Computed values

When TaMoCo₂ (No. 65) is calculated with DFT-r2SCAN, the dimensionless electron–phonon coupling λel-ph is 0.636 and the electron mean free path at room temperature is 4.699 nm.
We ran DFT-r2SCAN on Zr₂Ni₂Si (No. 71) and found that its dimensionless electron–phonon coupling λel-ph is 0.708 and its electron mean free path at room temperature is 2.705 nm.
In the lab, unstrained TaC (Fm-3m) shows an electron–phonon coupling constant of 0.62. When rock-salt TaC (Fm-3m) (+1.5% shear strain between [001] and [110]) is calculated with DFT-r2SCAN (remark: doubtful), the dimensionless electron–phonon coupling λel-ph is 0.982 and the electron mean free path at room temperature is 3.612 nm.
When HfTa₂W₃ (No. 38) (same cell size and shape as TiTa₂W₃) is calculated with DFT-PBEsol, the dimensionless electron–phonon coupling λel-ph is 0.541 and the electron mean free path at room temperature is 7.036 nm.
When ScVB₄ (No. 71) (same cell size and shape as ScTaB₄) is calculated with DFT-r2SCAN, the dimensionless electron–phonon coupling λel-ph is 0.161 and the electron mean free path at room temperature is 14.48 nm.
We ran DFT-r2SCAN on ordered Mg₀.₅Zn₀.₅Sr (No. 225) (same cell size and shape as MgLa₂Zn) and found that its dimensionless electron–phonon coupling λel-ph is 0.374 and its electron mean free path at room temperature is 6.059 nm.